First-principles data

1. tetragonal ordered Mg0.5Cd0.5SnF6 (I4/mmm, tetragonal): PET-MAD-S 1.6+D3(BJ) (machine-learned potential) volume of the unit cell 560.2 Å³, number of atoms in the cell 32
2. trigonal C2Sb2Ti3V (P3m1, trigonal): r²SCAN volume of the unit cell (Z = 1) 116.3 Å³